Crystal, Theory, Remark, Result
orthorhombic Y3Ge5(001) on top of tetragonal InGaAs2(112) [zincblende (110)], r²SCAN+rVV10, this method failed a lab check: work of separation, work of separation 0.943 J/m²
cubic PdCu3(110) on top of tetragonal Ag2BaGeS4(110), r²SCAN+rVV10, this method failed a lab check: work of separation, work of separation 1.65 J/m²
NbB(010) (CrB structure)–Hf(0001) interface, r²SCAN+rVV10, -, work of separation 4.32 J/m²; work of adhesion (at most twice the metal's surface energy) 4.32 J/m²; contact angle 7 degrees; spacing 2.15 Å
tetragonal V3S(110) on top of cubic InSb(110), r²SCAN+rVV10, this method failed a lab check: work of separation, work of separation 1.47 J/m²
cubic Pt(111) on top of monoclinic GdNbO4(110), r²SCAN+rVV10, this method failed a lab check: work of separation, work of separation 1.18 J/m²
HfO2(210) (Pca2_1) on top of monoclinic Ta2O5(100), r²SCAN+rVV10, -, work of separation 2.05 J/m²; shortest distance across 1.99 Å; interface dipole -0.57 eV
LaScO3(001) (orthorhombic perovskite structure)–Co(0001) interface, r²SCAN+rVV10, this method failed a lab check: a work of adhesion's change between two substrates, work of separation 1.51 J/m²; work of adhesion (at most twice the metal's surface energy) 1.51 J/m²; contact angle 114 degrees
monoclinic MoO2(010) on top of orthorhombic AuSn4(001), r²SCAN+rVV10, -, work of separation 0.645 J/m²; shortest distance across 2.06 Å; contact potential 1.67 eV